First-principles data

TlTaSe3 in Pnma / r²SCAN+rVV10 shifted to the HSE06 gap / refractive index at long wavelengths: 3.74 / electronic permittivity: 14.0 / refractive index at 589 nm: 3.53 / birefringence at long wavelengths: 0.957 / birefringence at 589 nm: 1.183 / onset of direct absorption at 1 per μm: 0.82 eV
silver tetracyanoborate in P-43m, no. 215 / r²SCAN shifted to the HSE06 gap / refractive index at long wavelengths: 1.59 / electronic permittivity: 2.52 / refractive index at 589 nm: 1.61 / Abbe number: 37 / onset of direct absorption at 1 per μm: 6.09 eV / theoretical onset above band gap: 0.10 eV
MgMnSnO4 in Imma, no. 74 / r²SCAN+U shifted to the HSE06 gap / refractive index at long wavelengths: 1.86 / electronic permittivity: 3.47 / refractive index at 589 nm: 1.90 / birefringence at long wavelengths: 0.039 / birefringence at 589 nm: 0.041 / Abbe number: 24
TlSmSiSe4 in P2_1/m, no. 11 / r²SCAN+rVV10 shifted to the HSE06 gap / refractive index at long wavelengths: 2.61 / electronic permittivity: 6.80 / refractive index at 589 nm: 2.80 / birefringence at long wavelengths: 0.078 / birefringence at 589 nm: 0.090 / onset of direct absorption at 1 per μm: 3.03 eV
Na2CdNiCl6 in R3 / r²SCAN+U shifted to the HSE06 gap / refractive index at long wavelengths: 1.78 / electronic permittivity: 3.16 / refractive index at 589 nm: 1.81 / birefringence at long wavelengths: 0.002 / birefringence at 589 nm: 0.004 / Abbe number: 30
MgTiMoO6 in P4_2nm, no. 102 / r²SCAN shifted to the HSE06 gap / refractive index at long wavelengths: 2.50 / electronic permittivity: 6.23 / refractive index at 589 nm: 2.68 / birefringence at long wavelengths: 0.069 / birefringence at 589 nm: 0.055 / onset of direct absorption at 1 per μm: 3.10 eV
YMo2F11 in Ibam, no. 72 / r²SCAN+U shifted to the HSE06 gap / refractive index at long wavelengths: 1.63 / electronic permittivity: 2.66 / refractive index at 589 nm: 1.65 / birefringence at long wavelengths: 0.030 / birefringence at 589 nm: 0.035 / Abbe number: 35
KBiCrCl6 in C2/c, no. 15 / r²SCAN+U+rVV10 shifted to the HSE06 gap / refractive index at long wavelengths: 1.79 / electronic permittivity: 3.20 / refractive index at 589 nm: 1.83 / birefringence at long wavelengths: 0.054 / birefringence at 589 nm: 0.061 / Abbe number: 28
β-K2SO4-type rubidium tetrachlorocobaltate(II) / r²SCAN+U+rVV10 shifted to the HSE06 gap / refractive index at long wavelengths: 1.64 / electronic permittivity: 2.68 / refractive index at 589 nm: 1.66 / birefringence at long wavelengths: 0.018 / birefringence at 589 nm: 0.019 / Abbe number: 42
TlLu(SeO4)2 in P-3m1, no. 164 / r²SCAN shifted to the HSE06 gap / refractive index at long wavelengths: 1.71 / electronic permittivity: 2.91 / refractive index at 589 nm: 1.73 / birefringence at long wavelengths: 0.025 / birefringence at 589 nm: 0.025 / Abbe number: 45
Na5SnP3 in P21/c / r²SCAN shifted to the HSE06 gap / refractive index at long wavelengths: 2.70 / electronic permittivity: 7.26 / refractive index at 589 nm: 3.39 / birefringence at long wavelengths: 0.090 / birefringence at 589 nm: 0.174 / onset of direct absorption at 1 per μm: 1.86 eV
Rb2Ba2NpO6 in C2/m, no. 12 / r²SCAN shifted to the HSE06 gap / refractive index at long wavelengths: 1.77 / electronic permittivity: 3.12 / refractive index at 589 nm: 1.80 / birefringence at long wavelengths: 0.090 / birefringence at 589 nm: 0.098 / Abbe number: 36
CaLaAsSe in R3m, no. 160 / r²SCAN+rVV10 shifted to the HSE06 gap / refractive index at long wavelengths: 2.84 / electronic permittivity: 8.04 / refractive index at 589 nm: 3.48 / birefringence at long wavelengths: 0.088 / birefringence at 589 nm: 0.035 / onset of direct absorption at 1 per μm: 1.79 eV
RaGdCuO2(BO3) in P4bm, no. 100 / r²SCAN shifted to the HSE06 gap / refractive index at long wavelengths: 2.06 / electronic permittivity: 4.23 / refractive index at 589 nm: 2.15 / birefringence at long wavelengths: 0.281 / birefringence at 589 nm: 0.392 / Abbe number: 12
starovaite (KCu5V3O13) / r²SCAN shifted to the HSE06 gap / refractive index at long wavelengths: 2.14 / electronic permittivity: 4.60 / refractive index at 589 nm: 2.23 / birefringence at long wavelengths: 0.131 / birefringence at 589 nm: 0.139 / Abbe number: 16
NaMnInF6 in P4_2nm, no. 102 / r²SCAN+U shifted to the HSE06 gap / refractive index at long wavelengths: 1.45 / electronic permittivity: 2.11 / refractive index at 589 nm: 1.46 / birefringence at long wavelengths: 0.020 / birefringence at 589 nm: 0.020 / Abbe number: 64